Computed values

At the r2SCAN+rVV10 level, the CsCl-type TmTl(110)/cubic HoTl(110) interface shows a work per unit area to separate the interface into two free surfaces of 2.06 J/m², a minimum distance across the interface d_min of 3.22 Å and a contact potential difference Φ(TmTl) − Φ(HoTl) of 0.0567 eV.
According to r2SCAN+rVV10, the CrB-type TaB(010)/rhombohedral Bi2Te2S(0001) interface (remark: this method failed a lab check: work of separation) has a work per unit area to separate the interface into two free surfaces of 2.63 J/m².
According to r2SCAN+rVV10, the orthorhombic CoB(210)/tetragonal Sn(100) interface has a work per unit area to separate the interface into two free surfaces of 1.94 J/m², a minimum distance across the interface d_min of 2.40 Å and a contact potential difference Φ(CoB) − Φ(Sn) of 1.36 eV.
At the r2SCAN+rVV10 level, the orthorhombic LiB3O5(100)/cubic CdS(110) interface shows a work per unit area to separate the interface into two free surfaces of 0.490 J/m², a minimum distance across the interface d_min of 2.27 Å and an interface dipole Δ of -2.88 eV.
According to r2SCAN+rVV10, the hexagonal Re(0001)/perovskite YScO3(110) interface (remark: this method failed a lab check: work of separation) has a work per unit area to separate the interface into two free surfaces of 1.56 J/m².
At the r2SCAN+rVV10 level, P42/mnm TiO2(110) on P63/mmc TlInS2(0001) shows a work per unit area to separate the interface into two free surfaces of 0.29 J/m², a minimum distance across the interface d_min of 2.93 Å and an interface dipole Δ of 0.98 eV.
According to r2SCAN+rVV10, the orthorhombic Rh2O3(100)/kesterite Cu2ZnSnS4(001) interface, fit 3 has a work per unit area to separate the interface into two free surfaces of 2.26 J/m², a minimum distance across the interface d_min of 1.94 Å and an interface dipole Δ of 0.550 eV.
At the r2SCAN+rVV10 level, the perovskite LaRhO3(110)/hexagonal WSe2(0001) interface shows a work per unit area to separate the interface into two free surfaces of 0.644 J/m², a minimum distance across the interface d_min of 2.47 Å and an interface dipole Δ of -0.232 eV.
At the r2SCAN+rVV10 level, R-3m CuAlO2(01-12) on F-43m LiAlSi(110) shows a work per unit area to separate the interface into two free surfaces of 1.23 J/m², a minimum distance across the interface d_min of 1.85 Å and an interface dipole Δ of -0.10 eV.
According to r2SCAN+rVV10, I41/amd Sn(110) on I4/mcm Zr2Si(101) has a work per unit area to separate the interface into two free surfaces of 2.72 J/m², a minimum distance across the interface d_min of 2.68 Å and a contact potential difference Φ(Sn) − Φ(Zr2Si) of 0.972 eV.
At the r2SCAN+rVV10 level, the tetragonal ZrO2(100)/rhombohedral Cs2O(0001) interface, fit 2 shows a work per unit area to separate the interface into two free surfaces of 1.18 J/m², a minimum distance across the interface d_min of 1.99 Å and an interface dipole Δ of 4.16 eV.
According to r2SCAN+rVV10, the tetragonal MoSi2(101)/antifluorite Li2O(111) interface (remark: this method failed a lab check: work of separation) has a work per unit area to separate the interface into two free surfaces of 0.876 J/m².
At the r2SCAN+rVV10 level, Fm-3m PbF2(111) on P63/mmc MnTe(0001) shows a work per unit area to separate the interface into two free surfaces of 0.515 J/m², a minimum distance across the interface d_min of 2.05 Å and an interface dipole Δ of -1.93 eV.
At the r2SCAN+rVV10 level, the L21 Co2FeAl(110)/tetragonal SnO2(100) interface (remark: this method failed a lab check: work of separation) shows a work per unit area to separate the interface into two free surfaces of 2.42 J/m².
According to r2SCAN+rVV10, the tetragonal MgF2(100)/hexagonal Si3N4(10-10) interface, fit 2 has a work per unit area to separate the interface into two free surfaces of 1.67 J/m², a minimum distance across the interface d_min of 1.58 Å and an interface dipole Δ of -0.0718 eV.
At the r2SCAN+rVV10 level, R-3m RbSmS2(0001) on R-3m Bi2GeTe4(0001) shows a work per unit area to separate the interface into two free surfaces of 0.22 J/m² and a minimum distance across the interface d_min of 3.81 Å.
According to r2SCAN+rVV10, the cubic Sr3SnO(110)/β-K2SO4(010) interface (remark: this method failed a lab check: work of separation) has a work per unit area to separate the interface into two free surfaces of 0.471 J/m².
According to r2SCAN+rVV10, Pmmn TaNi3(001) on Pc Ag2ZnSiS4(010) (remark: this method failed a lab check: work of separation) has a work per unit area to separate the interface into two free surfaces of 1.64 J/m².
According to r2SCAN+rVV10, the anti-Ruddlesden-Popper Ca4P2O(001)/cubic YNiBi(100) interface has a work per unit area to separate the interface into two free surfaces of 1.73 J/m², a minimum distance across the interface d_min of 2.53 Å and an interface dipole Δ of -1.62 eV.
At the r2SCAN+rVV10 level, the tetragonal TiAl(110)/cubic NaF(100) interface (remark: this method failed a lab check: work of separation) shows a work per unit area to separate the interface into two free surfaces of 0.38 J/m².
According to r2SCAN+rVV10, the orthorhombic Fe3C(010)/tetragonal GeO2(101) interface (remark: this method failed a lab check: work of separation) has a work per unit area to separate the interface into two free surfaces of 3.13 J/m².
According to r2SCAN+rVV10, the orthorhombic perovskite NaMgF3(101)/orthorhombic La3TaO7(100) interface has a work per unit area to separate the interface into two free surfaces of 0.96 J/m², a minimum distance across the interface d_min of 2.14 Å and an interface dipole Δ of 1.76 eV.
According to r2SCAN+rVV10, the hexagonal ZnS(10-10)/wurtz-kesterite Ag2ZnSiS4(010) interface has a work per unit area to separate the interface into two free surfaces of 0.56 J/m², a minimum distance across the interface d_min of 2.34 Å and an interface dipole Δ of 0.01 eV.
According to r2SCAN+rVV10, the cubic HfB12(110)/orthorhombic Y3TaO7(100) interface, fit 2 (remark: this method failed a lab check: work of separation) has a work per unit area to separate the interface into two free surfaces of 2.09 J/m².
According to r2SCAN+rVV10, the hexagonal BaAg5(0001)/hexagonal CdS(11-20) interface (remark: this method failed a lab check: work of separation) has a work per unit area to separate the interface into two free surfaces of 1.10 J/m².
At the r2SCAN+rVV10 level, Pnma PdSi(011) on P6/mmm AlB2(0001) shows a work per unit area to separate the interface into two free surfaces of 2.17 J/m², a minimum distance across the interface d_min of 1.97 Å and a contact potential difference Φ(PdSi) − Φ(AlB2) of -1.20 eV.
At the r2SCAN+rVV10 level, the cubic PbTiO3(100)/TiO2(112) [I41/amd] interface shows a work per unit area to separate the interface into two free surfaces of 0.944 J/m², a minimum distance across the interface d_min of 2.12 Å and an interface dipole Δ of 0.545 eV.
At the r2SCAN+rVV10 level, Pnma BaCO3(001) on C2/c BiVO4(11-1) shows a work per unit area to separate the interface into two free surfaces of 0.80 J/m², a minimum distance across the interface d_min of 2.64 Å and an interface dipole Δ of -1.74 eV.
According to r2SCAN+rVV10, the trigonal Sb2Te(0001)/tetragonal Fe2B(001) interface has a work per unit area to separate the interface into two free surfaces of 1.86 J/m², a minimum distance across the interface d_min of 2.60 Å and a contact potential difference Φ(Sb2Te) − Φ(Fe2B) of -0.54 eV.
According to r2SCAN+rVV10, Pnma PdSi(011) on F-43m BAs(111)B (remark: this method failed a lab check: work of separation) has a work per unit area to separate the interface into two free surfaces of 2.02 J/m².
According to r2SCAN+rVV10, the MAX-phase Ti2AlN(0001)/hexagonal Ti5Si3(10-10) interface has a work per unit area to separate the interface into two free surfaces of 4.60 J/m², a minimum distance across the interface d_min of 2.52 Å and a contact potential difference Φ(Ti2AlN) − Φ(Ti5Si3) of 0.20 eV.
According to r2SCAN+rVV10, the hexagonal Ti(0001)/zinc-blende AlSb(111)B interface (remark: this method failed a lab check: work of separation) has a work per unit area to separate the interface into two free surfaces of 3.01 J/m².